Calculated properties

## Cs2PbCl4 [I4/mmm, No. 139]
r²SCAN+rVV10 shifted to the HSE06 gap results
absorption threshold for vertical transitions at α = 1 μm⁻¹: 3.29 eV
calculated excess of the optical onset over the energy gap: 0.00 eV
absorption threshold for vertical transitions at α = 10 μm⁻¹: 4.03 eV
direct optical absorption coefficient α at λ = 589 nm: 0.00 per μm
theoretical maximum power conversion efficiency of a 0.5 μm thick solar cell from direct absorption: 2.3 %

## RbK2TlBr6 [R3]
r²SCAN+rVV10 shifted to the HSE06 gap results
absorption threshold for vertical transitions at α = 1 μm⁻¹: 2.99 eV
calculated excess of the optical onset over the energy gap: 0.07 eV
absorption threshold for vertical transitions at α = 10 μm⁻¹: 3.15 eV
direct optical absorption coefficient α at λ = 589 nm: 0.00 per μm
theoretical maximum power conversion efficiency of a 0.5 μm thick solar cell from direct absorption: 4.4 %

## RaPa2S6 [P-31m, No. 162]
r²SCAN+rVV10 shifted to the HSE06 gap results
absorption threshold for vertical transitions at α = 1 μm⁻¹: 2.98 eV
calculated excess of the optical onset over the energy gap: 0.10 eV
absorption threshold for vertical transitions at α = 10 μm⁻¹: 3.20 eV
direct optical absorption coefficient α at λ = 589 nm: 0.00 per μm
theoretical maximum power conversion efficiency of a 0.5 μm thick solar cell from direct absorption: 4.8 %

## BaSn2BrF5 [P4/nmm, No. 129]
r²SCAN shifted to the HSE06 gap results
absorption threshold for vertical transitions at α = 1 μm⁻¹: 3.87 eV
calculated excess of the optical onset over the energy gap: 0.41 eV
absorption threshold for vertical transitions at α = 10 μm⁻¹: 4.35 eV
direct optical absorption coefficient α at λ = 589 nm: 0.00 per μm
theoretical maximum power conversion efficiency of a 0.5 μm thick solar cell from direct absorption: 0.1 %

## NaTlZnCl4 [P21/m]
r²SCAN+rVV10 shifted to the HSE06 gap results
absorption threshold for vertical transitions at α = 1 μm⁻¹: 5.43 eV
calculated excess of the optical onset over the energy gap: 0.19 eV
absorption threshold for vertical transitions at α = 10 μm⁻¹: 5.64 eV
direct optical absorption coefficient α at λ = 589 nm: 0.00 per μm
theoretical maximum power conversion efficiency of a 0.5 μm thick solar cell from direct absorption: 0.0 %

## YCu3O2(SeO3)2Cl [Pmmn]
r²SCAN shifted to the HSE06 gap results
absorption threshold for vertical transitions at α = 1 μm⁻¹: 3.75 eV
calculated excess of the optical onset over the energy gap: 0.38 eV
absorption threshold for vertical transitions at α = 10 μm⁻¹: 3.89 eV
direct optical absorption coefficient α at λ = 589 nm: 0.00 per μm
theoretical maximum power conversion efficiency of a 0.5 μm thick solar cell from direct absorption: 0.6 %

## BaSnGe3O9 [P-6c2, No. 188]
r²SCAN shifted to the HSE06 gap results
absorption threshold for vertical transitions at α = 1 μm⁻¹: 5.60 eV
calculated excess of the optical onset over the energy gap: 0.72 eV
absorption threshold for vertical transitions at α = 10 μm⁻¹: 6.05 eV
direct optical absorption coefficient α at λ = 589 nm: 0.00 per μm
theoretical maximum power conversion efficiency of a 0.5 μm thick solar cell from direct absorption: 0.0 %

## C10H8ClN [Pca21, No. 29]
r²SCAN+rVV10 shifted to the HSE06 gap results
absorption threshold for vertical transitions at α = 1 μm⁻¹: 3.84 eV
calculated excess of the optical onset over the energy gap: 0.00 eV
absorption threshold for vertical transitions at α = 10 μm⁻¹: 3.89 eV
direct optical absorption coefficient α at λ = 589 nm: 0.00 per μm
theoretical maximum power conversion efficiency of a 0.5 μm thick solar cell from direct absorption: 0.2 %

## K5TaO4Cl2 [Amm2]
r²SCAN shifted to the HSE06 gap results
absorption threshold for vertical transitions at α = 1 μm⁻¹: 5.90 eV
calculated excess of the optical onset over the energy gap: 0.63 eV
absorption threshold for vertical transitions at α = 10 μm⁻¹: 7.16 eV
direct optical absorption coefficient α at λ = 589 nm: 0.00 per μm
theoretical maximum power conversion efficiency of a 0.5 μm thick solar cell from direct absorption: 0.0 %

## C16H17ClN4OS [P-1, No. 2]
r²SCAN+rVV10 shifted to the HSE06 gap results
absorption threshold for vertical transitions at α = 1 μm⁻¹: 4.05 eV
calculated excess of the optical onset over the energy gap: 0.13 eV
absorption threshold for vertical transitions at α = 10 μm⁻¹: 4.15 eV
direct optical absorption coefficient α at λ = 589 nm: 0.00 per μm
theoretical maximum power conversion efficiency of a 0.5 μm thick solar cell from direct absorption: 0.0 %

## LiInW2O8 [C2/c]
r²SCAN shifted to the HSE06 gap results
absorption threshold for vertical transitions at α = 1 μm⁻¹: 4.77 eV
calculated excess of the optical onset over the energy gap: 0.15 eV
absorption threshold for vertical transitions at α = 10 μm⁻¹: 5.12 eV
direct optical absorption coefficient α at λ = 589 nm: 0.00 per μm
theoretical maximum power conversion efficiency of a 0.5 μm thick solar cell from direct absorption: 0.0 %

## NaPb2LaCl8 [P2/m, No. 10]
r²SCAN shifted to the HSE06 gap+SOC results
absorption threshold for vertical transitions at α = 1 μm⁻¹: 4.28 eV
calculated excess of the optical onset over the energy gap: 0.37 eV
absorption threshold for vertical transitions at α = 10 μm⁻¹: 4.43 eV
direct optical absorption coefficient α at λ = 589 nm: 0.00 per μm
theoretical maximum power conversion efficiency of a 0.5 μm thick solar cell from direct absorption: 0.0 %